First-principles data

crystal & space group & case & functional & result \\
\hline
ScGeTe4 & Cmc21 & at 3 GPa & r2SCAN+rVV10 & N(E) within ~0.4 eV of EF 0.371 states/eV per atom \\
CrMnPtGa & F-43m & - & r2SCAN meta-GGA & wavelength of the reflectance dip 390 nm; reflectance at the dip 39 % \\